Computed values

zinc-blende GaN by PET-OMAD-S (machine-learned potential) -> cell volume V 91.07 Å³, number of atoms in the cell 8, volume per atom 11.38 Å³
Pb₂SeI₂ [R-3m, #166] by HSE06+D3 -> unit-cell volume (hexagonal axes) 523.2 Å³, number of formula units Z 3, volume per atom 34.88 Å³
NbSnS₄ [P-6m2, #187] by DFT (LDA) -> cell volume V (Z = 1) 115.7 Å³
TaIr₅P [P4/mmm, #123] by DFT (r2SCAN) -> unit cell volume (Z = 1) 102.4 Å³